The point defect H_i in BiCuOSe (P4/nmm, #129) (in the growth regime where the defect forms most readily) was studied in r²SCAN with HSE06 band edges (remark: further charges may be stable), where its defect formation energy at the valence band maximum (q = +1) equals 0.95 eV and its defect formation energy at the valence band maximum (q = -1) equals 3.03 eV.
Fe on Ca's site in CaB4S7 (Pmn21) (in the growth that favours it most) was studied in r²SCAN with HSE06 band edges, where its defect formation energy at the valence band maximum (q = +1) equals 0.61 eV, its defect formation energy at the valence band maximum (q = 0) equals 1.12 eV, its defect formation energy at the valence band maximum (q = -1) equals 3.59 eV and its defect formation energy at the valence band maximum (q = -2) equals 7.38 eV.
Within r²SCAN with HSE06 band edges, Mg on Pr's site in PrBO3 (Pnma) (in the growth that favours it most) is found to have a defect formation energy at the valence band maximum (q = +1) of 2.45 eV, a defect formation energy at the valence band maximum (q = 0) of 3.24 eV and a defect formation energy at the valence band maximum (q = -1) of 4.20 eV.
Sb on Te's site in CoGeTe (Pbca) (in the growth that favours it most) was studied in r²SCAN with HSE06 band edges, where its defect formation energy at the valence band maximum (q = 0) equals 0.83 eV and its defect formation energy at the valence band maximum (q = -1) equals 0.84 eV.
Within r²SCAN+rVV10 with HSE06 band edges, the point defect Sb_Sn in Ag2CdSnSe2S2 (Fmm2, #42) (in the growth regime where the defect forms most readily) is found to have a defect formation energy at the valence band maximum (q = +1) of 0.22 eV, a defect formation energy at the valence band maximum (q = 0) of 0.88 eV and a defect formation energy at the valence band maximum (q = -1) of 1.91 eV.
Within r²SCAN with HSE06 band edges, the point defect H_i in BaWTeO5F2 (P21/c, #14) (in the growth regime where the defect forms most readily) is found to have a defect formation energy at the valence band maximum (q = +1) of -1.96 eV, a defect formation energy at the valence band maximum (q = 0) of 1.61 eV and a defect formation energy at the valence band maximum (q = -1) of 5.44 eV.
The point defect v_S in ordered CuGaTe0.5S1.5 (C2, #5) (4c site at fractional coordinates (0.25, 0.28, 0.75), growth optimized for forming this defect) was studied in r²SCAN with HSE06 band edges (remark: further charges may be stable), where its defect formation energy at the valence band maximum (q = 0) equals 1.54 eV, its defect formation energy at the valence band maximum (q = -1) equals 2.90 eV and its defect formation energy at the valence band maximum (q = -2) equals 4.31 eV.
Within r²SCAN with HSE06 band edges, the point defect Cl_O in Mg2Ti3O8 (P63mc, #186) (6c site at fractional coordinates (0.16, 0.84, 0.27), growth optimized for forming this defect) (remark: further charges may be stable) is found to have a defect formation energy at the valence band maximum (q = +1) of -2.64 eV and a defect formation energy at the valence band maximum (q = 0) of 0.95 eV.
The point defect Ge_Sb in GeSb2Te4 (R3m, #160) (Wyckoff 3a (0, 0, 0.24), at the chemical potential limit that most favors the defect) was studied in r²SCAN+rVV10 with HSE06 band edges (remark: Its formation energy is below zero at every Fermi level, so either the crystal takes up this defect in bulk, or a competing phase that would limit it isn't listed), where its defect formation energy at the valence band maximum (q = 0) equals -0.27 eV and its defect formation energy at the valence band maximum (q = -1) equals -0.27 eV.
Within r²SCAN with HSE06 band edges, the point defect S_Se in Cu2ZnSnSeS3 (P1, #1) (in the growth regime where the defect forms most readily) is found to have a defect formation energy at the valence band maximum (q = 0) of -0.03 eV and a defect formation energy at the valence band maximum (q = -1) of 1.80 eV.
Within r²SCAN with HSE06 band edges, the point defect S_i in SrB2S4 (P21/c, #14) (in the growth regime where the defect forms most readily) (remark: further charges may be stable) is found to have a defect formation energy at the valence band maximum (q = +2) of 0.67 eV, a defect formation energy at the valence band maximum (q = +1) of 0.78 eV, a defect formation energy at the valence band maximum (q = 0) of 0.78 eV, a defect formation energy at the valence band maximum (q = -1) of 4.06 eV and a defect formation energy at the valence band maximum (q = -2) of 6.76 eV.
The point defect v_F in AgMgInF6 (P42nm, #102) (4c site at fractional coordinates (0.17, 0.17, 0.5), growth optimized for forming this defect) was studied in r²SCAN with HSE06 band edges (remark: further charges may be stable), where its defect formation energy at the valence band maximum (q = +1) equals 0.12 eV, its defect formation energy at the valence band maximum (q = 0) equals 2.44 eV and its defect formation energy at the valence band maximum (q = -1) equals 4.71 eV.
Within r²SCAN with HSE06 band edges, the point defect H_i in CaAgP (P-62m, #189) (in the growth regime where the defect forms most readily) is found to have a defect formation energy at the valence band maximum (q = +1) of 1.68 eV, a defect formation energy at the valence band maximum (q = 0) of 1.83 eV and a defect formation energy at the valence band maximum (q = -1) of 2.00 eV.
The point defect Hg_Al in AgHg2AlTe4 (I-42m, #121) (in the growth regime where the defect forms most readily) was studied in r²SCAN+rVV10 with HSE06 band edges, where its defect formation energy at the valence band maximum (q = 0) equals 0.71 eV and its defect formation energy at the valence band maximum (q = -1) equals 0.84 eV.
Within r²SCAN with HSE06 band edges, the point defect Br_Se in LaCuSe2 (P21/c, #14) (4e site at (0.41, 0.11, 0.72), most favorable growth conditions for the defect) (remark: further charges may be stable) is found to have a defect formation energy at the valence band maximum (q = +1) of 0.03 eV, a defect formation energy at the valence band maximum (q = 0) of 1.74 eV and a defect formation energy at the valence band maximum (q = -1) of 3.69 eV.
Interstitial O in AgCuAl2O4 (P-6m2) (in the growth that favours it most) was studied in r²SCAN with HSE06 band edges, where its defect formation energy at the valence band maximum (q = 0) equals 3.95 eV and its defect formation energy at the valence band maximum (q = -2) equals 6.84 eV.